Computed values

Calculations on rhombohedral SiGe (space group R3m, No. 160) with PET-MAD-S 1.6 (machine-learned potential) yield a volume of the conventional unit cell (hexagonal axes) of 898.9 Å³, a number of atoms in the cell of 42 and a volume per atom of 21.40 Å³. Calculations on orthorhombic AgPdPb₈ (space group C222, No. 21) with EAM (force field) yield a volume of the conventional unit cell (20 atoms) of 585.2 Å³. With r2SCAN, we obtain for TaW2Ti2 (space group I4/mmm) a volume of the conventional unit cell (Z = 2) of 166.5 Å³ and a volume per atom of 16.65 Å³. Calculations on LaZrNO2 (space group Pmma) with r2SCAN yield a volume of the conventional unit cell (Z = 2) of 144.4 Å³. Calculations on monoclinic FrAu₃Se₂ (space group C2/m, No. 12) with PET-MAD-S 1.6+D3(BJ) (machine-learned potential) (remark: doubtful: it relaxed to a cell whose proportions differ from the given one's by over 8%) yield a volume of the conventional unit cell (12 atoms) of 359.2 Å³. With r2SCAN, we obtain for Rh a volume of the conventional unit cell of 55.77 Å³, a number of atoms in the cell of 4 and a volume per atom of 13.94 Å³. With LDA, we obtain for tetragonal InPtPd₂ (space group P4/mmm, No. 123) a volume of the conventional unit cell (4 atoms) of 61.24 Å³. With r2SCAN, we obtain for orthorhombic Pb₂TiO₅ (space group Ima2, No. 46) a volume of the conventional unit cell of 876.8 Å³, a number of formula units Z of 8 and a volume per atom of 13.70 Å³. With vdW-DF-cx, we obtain for pyrophanite (MnTiO₃) a volume of the conventional unit cell (hexagonal axes, Z = 6) of 317.1 Å³. Calculations on triclinic V₂O₃F₂ (space group P1̄, No. 2) with r2SCAN+U yield a volume of the conventional unit cell (14 atoms) of 150.1 Å³ and a volume per atom of 10.72 Å³. With r2SCAN, we obtain for trigonal BaSrPt₂As₂ (space group P3̄m1, No. 164) a volume of the conventional unit cell of 149.2 Å³, a number of formula units Z of 1 and a volume per atom of 24.86 Å³. With LDA, we obtain for hexagonal Nb₄Al₃ (space group P6/mmm, No. 191) a volume of the conventional unit cell of 112.4 Å³ and a number of formula units Z of 1.